Calculated properties

Ga2AlSb3 (space group Imm2) / DFT-PBEsol / unit cell volume 346.1 Å³ / number of atoms in the cell 12
W3MoO12 (tungsten molybdenum oxide) (space group No. 107) / PET-OMat-S (machine-learned potential) / unit cell volume 458.3 Å³ / number of formula units Z 2
spinel ZnFe2O4 / r2SCAN+U / unit cell volume (Z = 8) 603.1 Å³
Ti-Nb-Mn compound TiNbMn4 (space group No. 164) / DFT-PBEsol / unit cell volume (Z = 2) 149.4 Å³
tetragonal CsO2 / DFT-r2SCAN / unit cell volume 138.2 Å³ / number of atoms in the cell 6
LaZr3F15 (space group R3m) / DFT-r2SCAN / unit cell volume (hexagonal axes) 828.2 Å³ / number of atoms in the cell 57
InAl2BiSb2 (space group I-4m2) / r2SCAN+rVV10 / unit cell volume (12 atoms) 381.2 Å³
MgAuP (magnesium gold phosphide) (space group No. 62) / DFT-PBE / unit cell volume 215.3 Å³ / number of formula units Z 4
LiN3 (space group R-3m) / DFT-PBEsol / unit cell volume (hexagonal axes) 130.2 Å³ / number of formula units Z 3
BiSeBr (space group No. 186) / HSE06+D3 / unit cell volume (Z = 2) 194.1 Å³
MnB2ZrO6 (space group R-3) / DFT-PBE / unit cell volume (hexagonal axes, Z = 3) 318.5 Å³
Sc3GaN4 (scandium gallium nitride) (space group No. 123) / DFT-PBEsol / unit cell volume 86.31 Å³ / number of formula units Z 1
NaScS2 (sodium scandium sulfide) (space group No. 166) / DFT-PBEsol / unit cell volume (hexagonal axes, 12 atoms) 235.8 Å³
Cu3Au-type HfPt3 / PET-OMAD-S (machine-learned potential) / unit cell volume (Z = 1) 63.15 Å³ / volume per atom 15.79 Å³
V-Co-Al compound VCo5Al2 (space group No. 166) / DFT-r2SCAN (remark: doubtful) / unit cell volume (hexagonal axes) 276.2 Å³ / number of atoms in the cell 24 / volume per atom 11.51 Å³
Ag2GeO3 (space group No. 19) / DFT-r2SCAN / unit cell volume 343.7 Å³ / number of atoms in the cell 24